Computed values

Within r²SCAN+rVV10 with HSE06 band edges, a film of Pnma antimony trisulfide (101) on Cc copper germanium sulfide (010) is found to have a valence offset (film less substrate) of -1.02 eV and a conduction offset (film less substrate) of -0.46 eV.
a film of F-43m copper(I) iodide (110) on Pnma tin selenide (100) was studied in r²SCAN+rVV10 with HSE06 band edges, where its valence offset (film less substrate) equals -0.0565 eV and its conduction offset (film less substrate) equals 1.52 eV.